Formula  Symmetry  Case  Functional  Result
LaYZn2As2O2  P4mm  T = 300 K  r²SCAN  median speed (heat carriers along the worst direction) 2.0 km/s; median lifetime (heat carriers along the worst direction) 31 ps
Sc2NiOs3  R-3m  -  r²SCAN  mean Bader basin volume (Sc) 10.4 Å³; mean Bader basin volume (Ni) 13.3 Å³; mean Bader basin volume (Os) 20.2 Å³